Computed values

orthorhombic C₁₂H₈CdN₁₀S₂ (Aea2) / r2SCAN+rVV10 / mean on site force constant (Cd): 118 N/m / mean on site force constant (C): 820 N/m / mean on site force constant (N): 650 N/m / mean on site force constant (H): 232 N/m / mean on site force constant (S): 225 N/m
hexagonal TiS₂ (P6₃/mmc) / r2SCAN+rVV10 / quadrupole coupling size (S): 2.15 MHz / highest NQR line (S): 1.08 MHz
tetragonal CoLi₅N₂Br (P4/mmm) / DFT-r2SCAN / mean electron mass: 2.30 m_e
hexagonal MnSb / DFT-r2SCAN / electrons per atom (filled shells, Mn 3d): 5.6 / band centre from the Fermi level (filled shells, Mn 3d): -3.39 eV / electrons per atom (filled shells, Sb 5s): 1.8 / band centre from the Fermi level (filled shells, Sb 5s): -9.72 eV / electrons per atom (filled shells, Sb 5p): 3.8 / band centre from the Fermi level (filled shells, Sb 5p): -3.24 eV